{"compound": "tantalum oxide TaO", "space_group": "R-3m", "method": "WC", "unit cell volume (hexagonal axes, Z = 3) [Å³]": 65.37, "volume per atom [Å³]": 10.89}
{"compound": "CaCu4In2Sn", "space_group": "R-3m", "method": "PET-OMat-S (machine-learned potential)", "unit cell volume (hexagonal axes) [Å³]": 475.0, "number of atoms in the cell": 24, "volume per atom [Å³]": 19.79}
{"compound": "Nb4MnC4", "space_group": "I4/m", "method": "r2SCAN", "unit cell volume [Å³]": 219.2, "number of atoms in the cell": 18}
{"compound": "Tl2S", "space_group": "P63/mmc", "method": "HSE06+D3", "unit cell volume (6 atoms) [Å³]": 175.6}
{"compound": "ThAsTe", "space_group": "P4/nmm", "method": "r2SCAN+rVV10", "unit cell volume [Å³]": 163.9, "number of atoms in the cell": 6}
{"compound": "Fe6CoRu", "space_group": "R-3m", "method": "r2SCAN", "unit cell volume (hexagonal axes) [Å³]": 288.0, "number of formula units Z": 3}
{"compound": "hafnium vanadium molybdenum nitride HfVMo2N4", "space_group": "P3m1", "method": "r2SCAN", "unit cell volume (8 atoms) [Å³]": 80.85, "volume per atom [Å³]": 10.11}
{"compound": "magnesium zinc beryllium selenide MgZnBe2Se4", "space_group": "Pc", "method": "r2SCAN+rVV10", "unit cell volume (16 atoms) [Å³]": 325.9}